{"formula": "Bi3Ga2AlCs3H3", "sg": "R3, #146", "xc": "DFT (r2SCAN)", "volume of the conventional unit cell (hexagonal axes, 36 atoms) [Å³]": 1088}
{"formula": "D03 Mn3Si", "xc": "DFT (r2SCAN)", "unit-cell volume (16 atoms) [Å³]": 179.8}
{"formula": "RuTa", "sg": "P4/mmm, #123", "xc": "DFT (r2SCAN)", "unit-cell volume [Å³]": 31.44, "number of atoms in the cell": 2}
{"formula": "Au2BaSiTe4", "sg": "I-42m, #121", "xc": "r2SCAN+rVV10", "unit cell volume (Z = 2) [Å³]": 494.4}
{"formula": "Nowotny–Juza ZnLiP", "xc": "optB88-vdW", "volume of the unit cell [Å³]": 193.5, "number of formula units Z": 4}
{"formula": "YNaCl2Br2", "sg": "R3m, #160", "xc": "DFT (PBEsol)", "volume of the conventional unit cell (hexagonal axes) [Å³]": 488.4, "number of formula units Z": 3, "volume per atom [Å³]": 27.13}
{"formula": "V2NbO6", "sg": "P42/mnm, #136", "xc": "DFT (r2SCAN)", "volume of the conventional unit cell (Z = 2) [Å³]": 189.4, "volume per atom [Å³]": 10.52}
{"formula": "zinc blende MgTe", "xc": "r2SCAN+rVV10", "unit cell volume (8 atoms) [Å³]": 267.3}
{"formula": "SnGa2Ir2", "sg": "P63/mmc, #194", "xc": "DFT (r2SCAN)", "cell volume [Å³]": 178.5, "number of atoms in the cell": 10}
{"formula": "Ti3Cu6Li2GeO12", "sg": "P-1, #2", "xc": "r2SCAN+U", "volume of the unit cell (Z = 2) [Å³]": 528.0}
{"formula": "Zn2SnSiN4", "sg": "Pc", "xc": "DFT (r2SCAN)", "unit cell volume (16 atoms) [Å³]": 188.5, "volume per atom [Å³]": 11.78}
{"formula": "Ga2LuYTe6", "sg": "Cm, #8", "xc": "PET-MAD-S 1.6+D3(BJ) (machine-learned potential)", "cell volume [Å³]": 663.5, "number of formula units Z": 2}
{"formula": "ZnKP", "sg": "P-6m2, #187", "xc": "DFT (PBEsol)", "unit cell volume (Z = 1) [Å³]": 70.80, "volume per atom [Å³]": 23.60}
{"formula": "Bi2MgSr", "sg": "I4/mmm, #139", "xc": "r2SCAN+rVV10", "unit cell volume (16 atoms) [Å³]": 504.5}
{"formula": "Pd4C", "sg": "Pm-3m, #221", "xc": "DFT (PBE)", "unit-cell volume (Z = 1) [Å³]": 70.14}
{"formula": "Zn2PdZr3", "sg": "P4/mmm, #123", "xc": "DFT (LDA)", "cell volume [Å³]": 103.8, "number of atoms in the cell": 6}